DFT results

| compound | symmetry | system | method | result |
|---|---|---|---|---|
| white tin (elemental tin) | - | +1.6% biaxial strain in the (001) plane | PET-OMAD-S (machine-learned potential) | wavenumber of the lowest-lying optical phonon at the Brillouin zone centre (negative if imaginary) 38.51 cm^-1 |
| ScCu2GaO4 | P-3m1 | - | LDA | wavenumber of the lowest-lying optical phonon at the Brillouin zone centre (negative if imaginary) 50.73 cm^-1; ε_∞ (isotropic average) 6.049 |
| WC-type molybdenum monophosphide | - | -1.5% uniaxial strain along [11-20] | PET-OMAD-S (machine-learned potential) | wavenumber of the lowest-lying optical phonon at the Brillouin zone centre (negative if imaginary) 401.9 cm^-1 |
| Mo3Al | Pm-3m | - | PBE | wavenumber of the lowest-lying optical phonon at the Brillouin zone centre (negative if imaginary) 143.0 cm^-1 |
| K2PbPCl | Cmmm | - | PBE | wavenumber of the lowest-lying optical phonon at the Brillouin zone centre (negative if imaginary) -151.2 cm^-1 |
| Cd2HgSeTe2 | I-4m2 | - | PET-OMAD-S (machine-learned potential) | wavenumber of the lowest-lying optical phonon at the Brillouin zone centre (negative if imaginary) 21.08 cm^-1 |
| Ru2RhPt | I4/mmm | - | PBEsol | wavenumber of the lowest-lying optical phonon at the Brillouin zone centre (negative if imaginary) 164.8 cm^-1; phonon-limited basal-plane resistivity at 300 K 8.003 uOhm cm; c-axis ρ_e-ph at 300 K 7.438 uOhm cm; e-ph coupling constant 0.501; electron mean free path at 300 K 5.562 nm |
| nickel disilicide (NiSi2) | Fm-3m | at 2 GPa | PBEsol | wavenumber of the lowest-lying optical phonon at the Brillouin zone centre (negative if imaginary) 317.7 cm^-1; e-ph coupling constant 0.266; electron mean free path at 300 K 13.70 nm |